{"compound": "amorphous zirconium lanthanum hafnium oxynitride (Zr₀.₃₇La₀.₃₆Hf₀.₂₇O₁.₁₀₈N₀.₄₇₅)", "method": "r²SCAN+rVV10", "remark": "a learned potential made the glass; this method failed its lab check; its conductivities tend to be low", "Allen–Feldman thermal conductivity κAF at T = 100 K [W m-1 K-1]": 0.408, "Allen–Feldman thermal conductivity κAF at T = 150 K [W m-1 K-1]": 0.547, "Allen–Feldman thermal conductivity κAF at T = 200 K [W m-1 K-1]": 0.647, "Allen–Feldman thermal conductivity κAF at T = 250 K [W m-1 K-1]": 0.716, "Allen–Feldman thermal conductivity κAF at T = 400 K [W m-1 K-1]": 0.822, "Allen–Feldman thermal conductivity κAF at T = 500 K [W m-1 K-1]": 0.853}
{"compound": "Sr(ClO4)2·4H2O", "space_group": "P-1", "system": "electrons", "method": "r²SCAN + spin-orbit coupling", "S at carrier concentration 1e+18 cm⁻³ and T = 300 K [μV/K]": -420, "S at carrier concentration 1e+19 cm⁻³ and T = 300 K [μV/K]": -228, "S at carrier concentration 1e+20 cm⁻³ and T = 300 K [μV/K]": -76}